Computed values

According to r2SCAN + SOC, triclinic BaCaAs$_2$O$_7$ (#2) has a valence spin splitting of 0.00 meV, a valence spin splitting coefficient α of 0.00 eV Å, a conduction spin splitting of 0.00 meV and a conduction spin splitting coefficient α of 0.00 eV Å.
According to r2SCAN + SOC, Ba3V2Se8 (R-3m) has a valence spin splitting of 0.00 meV, a valence spin splitting coefficient α of 0.00 eV Å, a conduction spin splitting of 0.00 meV and a conduction spin splitting coefficient α of 0.00 eV Å.
At the r2SCAN + SOC level, Rb2MgI2Cl2 (I4/mmm) shows a valence spin splitting of 0.00 meV, a valence spin splitting coefficient α of 0.00 eV Å, a conduction spin splitting of 0.00 meV and a conduction spin splitting coefficient α of 0.00 eV Å.
According to r2SCAN + SOC, orthorhombic Sr$_3$H$_5$Cl (#63) has a valence spin splitting of 0.00 meV, a valence spin splitting coefficient α of 0.00 eV Å, a conduction spin splitting of 0.00 meV and a conduction spin splitting coefficient α of 0.00 eV Å.